When Au3RuP3 (P-1, no. 2) is calculated with PET-MAD, harmonic, on a structure that the potential relaxed and DFT didn't, the first phononic band gap edge ratio from a machine-learned interatomic potential (upper/lower, 1 when there is no gap) is 1, the E_ZP (ML potential) is 35.9 meV atom⁻¹ and the vibrational contribution to the entropy at T = 298 K (ML potential) is 240.1 J/(mol K). When FeNiZnF6 (P4_2nm, no. 102) is calculated with r2SCAN+U, the heat capacity at 50 K and constant volume is 30.6 J/(mol K), the heat capacity at 100 K and constant volume is 90.9 J/(mol K), the heat capacity at 200 K and constant volume is 162.9 J/(mol K), the heat capacity at 298 K and constant volume is 191.7 J/(mol K), the heat capacity at 600 K and constant volume is 215.1 J/(mol K) and the heat capacity at 1000 K and constant volume is 221.4 J/(mol K). When In4AgNi (P4/mmm, no. 123) is calculated with r2SCAN, the energy above the convex hull is 9 meV atom⁻¹, the cohesive energy is 2.97 eV atom⁻¹, the electronic DOS g(E_F) is 0.36 per eV per atom, the bare electronic specific heat coefficient γ is 5.04 mJ/(mol K²) and the ρ_calc is 8.01 g/cm^3. When SnAuSm (P6_3mc, no. 186) is calculated with r2SCAN, the S_vib(50 K) is 23.7 J/(mol K), the S_vib(100 K) is 59.4 J/(mol K), the S_vib(200 K) is 106.2 J/(mol K), the S_vib(298 K) is 135.0 J/(mol K), the S_vib(600 K) is 186.6 J/(mol K) and the S_vib(1000 K) is 224.7 J/(mol K). When GaAuPdTi (F-43m, no. 216) is calculated with r2SCAN, the energy above the convex hull is 100 meV atom⁻¹, the cohesive energy is 4.26 eV atom⁻¹, the electronic DOS g(E_F) is 0.52 per eV per atom, the bare electronic specific heat coefficient γ is 4.92 mJ/(mol K²), the ρ_calc is 11.11 g/cm^3 and the ΔE_f with SOC is -0.515 eV atom⁻¹. When Bi2AlY5 (Pbam, no. 55) is calculated with r2SCAN+rVV10, the energy above the convex hull is 48 meV atom⁻¹, the cohesive energy is 4.50 eV atom⁻¹, the electronic DOS g(E_F) is 0.54 per eV per atom, the bare electronic specific heat coefficient γ is 10.16 mJ/(mol K²), the ρ_calc is 6.42 g/cm^3 and the ΔE_f with SOC is -0.663 eV atom⁻¹. We ran r2SCAN on AuPd3Y4 (Pmm2, no. 25) and found that its energy above the convex hull is 0.0 meV atom⁻¹, its cohesive energy is 4.96 eV atom⁻¹, its electronic DOS g(E_F) is 0.62 per eV per atom, its bare electronic specific heat coefficient γ is 11.76 mJ/(mol K²), its ρ_calc is 7.97 g/cm^3 and its ΔE_f with SOC is -0.940 eV atom⁻¹. When Zn2Ni3Mo (P4/mmm, no. 123) is calculated with PBEsol+DMFT, the Sommerfeld parameter γ is 9.204 mJ/(mol K²). When MoOI2Cl2 (P1, no. 1) is calculated with PBEsol+DMFT, the Sommerfeld parameter γ is 0.840 mJ/(mol K²). We ran PBEsol+DMFT on Co8NiAg (P3m1) and found that its Sommerfeld parameter γ is 146.3 mJ/(mol K²). When TaFe4Cd (F-43m) is calculated with PBEsol+DMFT, the Sommerfeld parameter γ is 58.296 mJ/(mol K²). When RuNi6Cr2 (C2/m, no. 12) is calculated with r2SCAN, the energy above the convex hull is 53 meV atom⁻¹, the cohesive energy is 4.52 eV atom⁻¹, the electronic DOS g(E_F) is 1.06 per eV per atom, the bare electronic specific heat coefficient γ is 22.50 mJ/(mol K²) and the ρ_calc is 9.04 g/cm^3. We ran r2SCAN, harmonic, at constant volume on CoAl5(BO3)6 (P-3) and found that its C_V(298 K) from r2SCAN harmonic phonons is 414 J/(mol K). When CaCu(AsO4)(OH) (P212121) is calculated with r2SCAN, the heat capacity at 50 K and constant volume is 23.4 J/(mol K), the heat capacity at 100 K and constant volume is 68.4 J/(mol K), the heat capacity at 200 K and constant volume is 124.2 J/(mol K), the heat capacity at 298 K and constant volume is 154.8 J/(mol K), the heat capacity at 600 K and constant volume is 194.4 J/(mol K) and the heat capacity at 1000 K and constant volume is 208.8 J/(mol K). When T2-phase Ta5GeB2 is calculated with r2SCAN, the energy above the convex hull is 0.0 meV atom⁻¹, the cohesive energy is 7.66 eV atom⁻¹, the electronic DOS g(E_F) is 0.30 per eV per atom, the bare electronic specific heat coefficient γ is 5.76 mJ/(mol K²), the ρ_calc is 14.64 g/cm^3 and the ΔE_f with SOC is -0.668 eV atom⁻¹. We ran PBEsol+DMFT on MoTiSSe3 (P3m1, no. 156) ((0001) biaxial strain, ε = +0.8%) and found that its Sommerfeld parameter γ is 3.330 mJ/(mol K²). We ran r2SCAN on Zn8Pd3Y3 (Immm, no. 71) and found that its energy above the convex hull is 30 meV atom⁻¹, its cohesive energy is 3.16 eV atom⁻¹, its electronic DOS g(E_F) is 0.43 per eV per atom, its bare electronic specific heat coefficient γ is 14.3 mJ/(mol K²) and its ρ_calc is 7.50 g/cm^3. When InCoFeTi (F-43m, no. 216) is calculated with PBEsol, the lowest q = 0 optical phonon frequency ν_opt (minus sign if imaginary) is 229.3 cm⁻¹, the linear CTE α_avg (300 K) is 9.231 10⁻⁶/K, the Gruneisen gamma at 300 K is 1.817, the C_p at 300 K is 94.04 J/(mol K) and the entropy at 298.15 K is 111.44 J/(mol K). We ran r2SCAN on Al5Ca4 (P6_3/mmc, no. 194) and found that its energy above the convex hull is 0.0 meV atom⁻¹, its cohesive energy is 3.24 eV atom⁻¹, its electronic DOS g(E_F) is 0.49 per eV per atom, its bare electronic specific heat coefficient γ is 10.35 mJ/(mol K²) and its ρ_calc is 2.16 g/cm^3. We ran PET-MAD, harmonic, at constant volume, on a structure that the potential relaxed and DFT didn't on AlHTe (P21/c) and found that its MLIP harmonic C_V(298 K) is 52.5 J/(mol K). When Bi4Mg5Sr (P-3m1, no. 164) is calculated with PBEsol, the lowest q = 0 optical phonon frequency ν_opt (minus sign if imaginary) is 34.97 cm⁻¹, the linear CTE α_avg (300 K) is 17.03 10⁻⁶/K, the Gruneisen gamma at 300 K is 1.440, the C_p at 300 K is 244.7 J/(mol K) and the entropy at 298.15 K is 426.1 J/(mol K). When a (010)-cut slab of SnTa5 (t_film ≈ 14 Å, surface ∥ parent {110}_cubic, outermost Ta → Nb) is calculated with PBEsol+DMFT, the Sommerfeld parameter γ is 16.680 mJ/(mol K²). When Ni3Ga7 with 1/6 substitution of Ni atoms by Co and 7/14 substitution of Ga atoms by Sn is calculated with r2SCAN (remark: it fails the test of stability), the relative volume change upon formation from the pure elements is -12.11 %, the formation enthalpy ΔH_f is -0.1459 eV/atom and the signed distance to the convex hull of competing phases (negative if stable) is 0.1147 eV/atom. When Pb(OH)Cl (Pnma) is calculated with r2SCAN, the S_vib(50 K) is 24.4 J/(mol K), the S_vib(100 K) is 53.2 J/(mol K), the S_vib(200 K) is 95.2 J/(mol K), the S_vib(298 K) is 124.4 J/(mol K), the S_vib(600 K) is 182.8 J/(mol K) and the S_vib(1000 K) is 228.4 J/(mol K). When InCuIrTi (F-43m, no. 216) (with the lattice vectors of ZrIrCuIn) is calculated with PBEsol+DMFT, the Sommerfeld parameter γ is 9.368 mJ/(mol K²). When Ga2FeSe4 (P-42m, no. 111) is calculated with r2SCAN, the heat capacity at 50 K and constant volume is 56.7 J/(mol K), the heat capacity at 100 K and constant volume is 112.7 J/(mol K), the heat capacity at 200 K and constant volume is 153.3 J/(mol K), the heat capacity at 298 K and constant volume is 164.5 J/(mol K), the heat capacity at 600 K and constant volume is 172.2 J/(mol K) and the heat capacity at 1000 K and constant volume is 173.6 J/(mol K). We ran r2SCAN on AuIrMg4La2 (Amm2, no. 38) and found that its energy above the convex hull is 1 meV atom⁻¹, its cohesive energy is 3.68 eV atom⁻¹, its electronic DOS g(E_F) is 0.52 per eV per atom, its bare electronic specific heat coefficient γ is 9.76 mJ/(mol K²), its ρ_calc is 6.67 g/cm^3 and its ΔE_f with SOC is -0.528 eV atom⁻¹. When Ti2BaP2O (P4/mmm, no. 123) is calculated with r2SCAN, the energy above the convex hull is 46 meV atom⁻¹, the cohesive energy is 5.35 eV atom⁻¹, the electronic DOS g(E_F) is 0.22 per eV per atom, the bare electronic specific heat coefficient γ is 3.12 mJ/(mol K²) and the ρ_calc is 4.52 g/cm^3. We ran r2SCAN+rVV10 on amorphous Al–Hf–O–N (35.1 at.% Al, 8.8 at.% Hf, 28.1 at.% O and 28.1 at.% N) (remark: a learned potential made the glass) and found that its vibrational entropy at 300 K is 1.72 k_B per atom and its zero-point energy is 87.3 meV atom⁻¹. When PdIrTa2 (P4/mmm, no. 123) is calculated with r2SCAN, the energy above the convex hull is 79 meV atom⁻¹, the cohesive energy is 7.26 eV atom⁻¹, the electronic DOS g(E_F) is 0.69 per eV per atom, the bare electronic specific heat coefficient γ is 6.48 mJ/(mol K²), the ρ_calc is 17.17 g/cm^3 and the ΔE_f with SOC is -0.479 eV atom⁻¹. We ran r2SCAN on RbC4O2N2H3S (C2/m, no. 12) and found that its S_vib(50 K) is 32 J/(mol K), its S_vib(100 K) is 78 J/(mol K), its S_vib(200 K) is 147 J/(mol K), its S_vib(298 K) is 202 J/(mol K), its S_vib(600 K) is 334 J/(mol K) and its S_vib(1000 K) is 462 J/(mol K). We ran r2SCAN on Zn10Ag2Y (Fmmm, no. 69) and found that its energy above the convex hull is 61 meV atom⁻¹, its cohesive energy is 2.05 eV atom⁻¹, its electronic DOS g(E_F) is 0.36 per eV per atom, its bare electronic specific heat coefficient γ is 10.9 mJ/(mol K²) and its ρ_calc is 7.68 g/cm^3.